Simulation summary

NbS₂ (C2/m, no. 12) by r²SCAN+D3(BJ) (remark: doubtful: the cell's symmetry or starting geometry may have kept it from a lower structure) -> density 4.524 g/cm³, mean distance to the nearest neighbour 2.471 Å, lattice constant a 5.830 Å, lattice constant b 3.366 Å, lattice constant c 5.874 Å, β of the conventional cell 90.08 °; vs experiment: NbS2 (phase not stated): density = 4.4 g/cm³
BaV8O21 (P-1), Mo on V's site, site 2i at 0.46 0.18 0.08 by r²SCAN with HSE06 band edges (remark: further charges may be stable) -> unpaired electrons (charge +1) 0.00, unpaired electrons (charge 0) 1
K₂Sc₂Bi₂Se (I4/mmm, no. 139) by DFT-HSE06 -> computed band gap with spin-orbit coupling 0.00 eV
HfN(110) covered by Sr(111) by r²SCAN+rVV10 -> work of separation 2.26 J/m², work of adhesion (at most twice the metal's surface energy) 0.859 J/m², contact angle 0 degrees, spacing 2.14 Å
Mg₃La₃Zn₂Al (P-62m, no. 189) by DFT (LDA) -> density of states within about 0.2 eV of the Fermi level 0.806 states/eV per atom
NiAs-type AlAs (P63/mmc), Si substituting for Al, 1 in 18 by DFT-HSE06 -> density of states within about 0.4 eV of the Fermi level 0.131 states/eV per atom
NdScGe (I4/mmm, no. 139) by Meep, on r²SCAN -> wire-grid extinction ratio at 365 nm 22.5 dB, wire-grid transmittance at 365 nm 65 %
BaTaF7 (P21/m) by DFT-r2SCAN -> bulk over shear modulus 1.91, longitudinal sound speed 3.68 km/s, transverse sound speed 2.04 km/s, mean sound speed 2.27 km/s, Debye temperature 277 K, minimum lattice thermal conductivity 0.72 W/(m K)